DFT results

Within r2SCAN meta-GGA, AlInO2 in Pbca is found to have a total magnetic moment of 0.00 μB per formula unit.
Within r²SCAN+rVV10, SnCd3Hg3TlSb3Se12 in R3 is found to have a M_tot per f.u. of 0.00 μB.
AuRb2PO4 in Cc was studied in r2SCAN meta-GGA, where its net moment per formula unit equals 0.00 μB.
LiLa2CuO6 in R-3 was studied in r2SCAN meta-GGA, where its net magnetic moment equals 0.00 μB per formula unit.